r2SCAN+rVV10 gives CaC$_8$O$_4$F$_4$·4H$_2$O (space group P2$_1$/m, monoclinic) an E$_{form}$ of -1.17 eV per atom.
r2SCAN meta-GGA gives Al$_2$GaZn$_2$ (space group C2/m, monoclinic) an E$_{form}$ of 0.10 eV per atom.
r2SCAN meta-GGA gives CaMg3Au2 (space group Pmc21) an E$_{form}$ of -0.58 eV per atom.
MACE-MPA-0 (machine-learned potential) gives MgZn5S4Se2 (space group P3m1) an E$_{form}$ of -0.85 eV per atom.
r2SCAN+rVV10 predicts that CrRhTe$_4$ (space group P2/m, monoclinic) has an E$_{form}$ of -0.38 eV per atom.
r2SCAN+rVV10 gives As$_3$GaSnZn (space group Cm, monoclinic) an E$_{form}$ of -0.30 eV per atom.
r2SCAN meta-GGA predicts that NiV$_5$ (space group Cmmm, orthorhombic) has an E$_{form}$ of -0.07 eV per atom.
SevenNet-0 (machine-learned potential) gives GaGe$_2$Y (space group P4/mmm, tetragonal) an E$_{form}$ of -0.47 eV per atom.